Calculated properties

Q: What does r²SCAN give for the Ag-Sn-Bi compound Ag$_{6}$SnBi [Pmm2, no. 25]?
A: The CIE L* is 85, the CIELAB red-green coordinate a* is 2, the b* value is 3 and the chroma (C*$_{ab}$) is 3.

Task: estimate the r²SCAN result for Ca2MgGa3 [Cm].
Answer: CIE L* 82, CIELAB red-green coordinate a* -1, b* value 0.00 and chroma (C*$_{ab}$) 1